Calculated properties

AlAsTe (Pca21) by r2SCAN shifted to the HSE06 gap → refractive index na at 589 nm 5.04, refractive index nb at 589 nm 4.99, RI at 589 nm (along c) 4.92
monoclinic KEuCr2O8 (potassium europium chromium oxide) (C2/m, no. 12) by r2SCAN meta-GGA → K0 20 GPa
monoclinic YSc5N6 (yttrium scandium nitride) (C2/m, no. 12), O on the N site (O_N), site 4i at 0.26 0 0.74, in the growth that favours it most by r2SCAN with HSE06 band edges (remark: further charges may be stable; Its formation energy is below zero at every Fermi level, so either the crystal takes up this defect in bulk, or a competing phase that would limit it isn't listed) → E_f(q = +1, EF = E_VBM) -1.46 eV
chalcopyrite CuBSe2, As on the Se site (As_Se) by r2SCAN, against HSE06's band edges → acceptor ionization energy 0.80 eV, depth ΔE of the deepest defect level from the closer of Ec and Ev 0.80 eV, acceptor-related photoluminescence band maximum ħω_max 1.50 eV, classical energy barrier to non-radiative capture at the defect 6.70 eV
tetragonal CaAu4Al8Si (calcium gold aluminum silicide) (P4mm, no. 99) by r2SCAN meta-GGA → mean Bader charge on calcium atoms 1.43 e, mean Bader charge on gold atoms -3.52 e, mean Bader charge on aluminum atoms 1.82 e, mean Bader charge on silicon atoms -1.95 e
Ni2FeSbO6 (R3) by PBE0 → computed min. direct gap 4.31 eV, mass per unit volume 6.21 g/cm3, decomposition energy ΔEd (compound minus competing phases) 34 meV/atom
Fm-3m MgO(100) on P4/nmm BaHfN2(001) by r2SCAN+rVV10 with HSE06 band edges → valence band discontinuity ΔEv (positive if higher in the film) -1.84 eV, conduction band discontinuity ΔEc (positive if higher in the film) 2.71 eV
hexagonal intermetallic CaAu2Al (P63/mmc, no. 194) by DFT-LDA → computed energy gap 0.00 eV
monoclinic ordered Cd0.5Zn0.5O (Cm, no. 8) by r2SCAN meta-GGA → E_hull 85 meV/atom, cohesion energy 3.42 eV per atom, mass per unit volume 6.70 g/cm3
non-crystalline La2O3-Al2O3-SiO2 (19.8 mol% SiO2 and 18.9 mol% Al2O3, balance La2O3) by r2SCAN+rVV10 (remark: a learned potential made the glass) → mass density ρm 5.380 g/cm3, modulus of elasticity in tension 73.945 GPa, average coordination number of the cations 5.852, average bond length 2.317 angstrom, ΔE_form -3.553 eV per atom
BaBi2Al2O7 (R32), +1.5% biaxial strain in the (0001) plane by r2SCAN meta-GGA → wavenumber of the lowest-lying optical phonon at the Brillouin zone centre (negative if imaginary) 31.24 cm^-1
V3Ru (Cmcm) by PET-MAD-S 1.6 (machine-learned potential) → mean atomic volume 13.2 Å3/atom